First-principles data

Cd2NiY6 (Immm) was studied in r2SCAN, where its net magnetic moment equals 0.00 μB/formula unit.
Within r2SCAN, Au3Pt9Sb16Y3Zr9 (P1) is found to have a total spin moment per formula unit of 0.00 μB.
GaSnNO4 (P21) was studied in r2SCAN+rVV10, where its total spin moment equals 0.00 μB per formula unit.
CrTe8Ti4 (C2/m) was studied in r2SCAN+rVV10, where its total spin moment per formula unit equals 6.01 μB.